Calculated properties

## LaY (R-3m)
PET-OMat-S (machine-learned potential) results
cell volume V (hexagonal axes, Z = 3): 206.8 Å³
volume per atom: 34.47 Å³

## BaAgAs (P6₃/mmc)
DFT-PBEsol results
cell volume V (Z = 2): 160.2 Å³
volume per atom: 26.69 Å³

## Rb2BaThS4 (P2/m)
DFT-PBEsol results
cell volume V (Z = 1): 249.1 Å³

## Sb4SeTe5 (Cm)
PET-OMat-S+D3(BJ) (machine-learned potential) results
cell volume V: 609.2 Å³
number of atoms in the cell: 20